{"formula": "LiFe2Si", "sg": "Pmmn", "xc": "DFT (r2SCAN)", "net magnetic moment [μB/formula unit]": 0.00}
{"formula": "CoFe", "sg": "R-3m", "xc": "DFT (r2SCAN)", "total spin moment [μB per formula unit]": 4.57}
{"formula": "SrCaAl4O8", "sg": "P21, no. 4", "xc": "DFT (r2SCAN)", "magnetic moment [μB per formula unit]": 0.00}
{"formula": "SrLaN3", "sg": "Cmcm", "xc": "DFT (r2SCAN)", "net moment per formula unit [μB]": 0.00}
{"formula": "Li4Au3I13", "sg": "P23, no. 195", "xc": "DFT (PBE)", "total magnetic moment [μB/formula unit]": 0.00}
{"formula": "Zr6VBi2", "sg": "P-62m, no. 189", "xc": "DFT (r2SCAN)", "magnetic moment [μB per formula unit]": 0.00}
{"formula": "Al2CrO5", "sg": "Cmcm, no. 63", "xc": "hybrid DFT (HSE06)", "net moment [μB/formula unit]": 0.00}
{"formula": "MnPt2Co3", "sg": "C2/m, no. 12", "xc": "DFT (PBEsol)", "remark": "another spin order may be lower", "net magnetic moment [μB per formula unit]": 8.35}
{"formula": "orthorhombic TiNiSi", "sg": "Pnma", "xc": "DFT (r2SCAN)", "total spin moment per formula unit [μB]": 0.00}
{"formula": "ZrPd8In7", "sg": "Pm-3m, no. 221", "xc": "DFT (r2SCAN)", "total spin moment per formula unit [μB]": 0.00}
{"formula": "Hg2CdSeS2", "sg": "Cmc21, no. 36", "xc": "r²SCAN+rVV10", "total spin moment [μB per formula unit]": 0.00}
{"formula": "Co2Ag3Cu", "sg": "P2/m, no. 10", "xc": "DFT (LDA)", "remark": "another spin order may be lower", "total spin moment [μB per formula unit]": 3.50}
{"formula": "Fe3PdTe8", "sg": "C2/m, no. 12", "xc": "MS-B86bl", "remark": "another spin order may be lower", "total magnetic moment [μB per formula unit]": 3.24}
{"formula": "Ga24RuB7N32", "sg": "P1, no. 1", "xc": "DFT (r2SCAN)", "remark": "the magnetic order is undecided", "magnetic moment [μB/formula unit]": 1.00}
{"formula": "wurtzite-derived BeCN2", "xc": "DFT (r2SCAN)", "net moment [μB/formula unit]": 0.00}
{"formula": "GaCr4Se8", "sg": "Imm2, no. 44", "xc": "DFT (PBE)", "magnetic moment [μB per formula unit]": 10.9}
{"formula": "Ti7TaN8", "sg": "Fm-3m, no. 225", "xc": "DFT (r2SCAN)", "net magnetic moment [μB/formula unit]": 0.00}
{"formula": "Ce2Os", "sg": "I4/mmm, no. 139", "xc": "DFT (PBE)", "total spin moment [μB/formula unit]": 0.00}
{"formula": "Cu16Cd7SnSi8S32", "sg": "Cm, no. 8", "xc": "hybrid DFT (HSE06)", "net magnetic moment [μB/formula unit]": 0.00}
{"formula": "chromium(III) sulfate", "sg": "R-3, no. 148", "xc": "DFT (r2SCAN)", "remark": "in its own antiferromagnetic order", "total spin moment per formula unit [μB]": 0.00}
{"formula": "HgZnCr2O8", "sg": "P-1", "xc": "r²SCAN+rVV10", "total magnetic moment [μB/formula unit]": 0.00}
{"formula": "Ni3Sn-type Mn3Sn", "xc": "DFT (r2SCAN)", "remark": "other calculations of this phase find no net moment", "net magnetic moment [μB per formula unit]": 11.20}
{"formula": "SrCu2As2", "sg": "I4/mmm, no. 139", "xc": "HSEsol", "net moment [μB per formula unit]": 0.00}
{"formula": "dicalcium stannide", "sg": "P-62m, no. 189", "xc": "DFT (r2SCAN)", "total magnetic moment [μB per formula unit]": 0.00}